Simulation summary

AcTh2NbO8 (space group I-42m) was studied in r2SCAN, where its cell volume V equals 364.6 Å³ and its number of formula units Z equals 2.

Y₃Se₂ (space group R3̄c, no. 167) was studied in PBEsol, where its unit cell volume (hexagonal axes) equals 789.6 Å³ and its number of atoms in the cell equals 30.

Within PBE, schafarzikite (FeSb₂O₄) is found to have a cell volume (Z = 4) of 450.5 Å³.

Within HSE06, L10 NiPt (space group P4/mmm) is found to have a cell volume of 27.18 Å³ and a number of atoms in the cell of 2.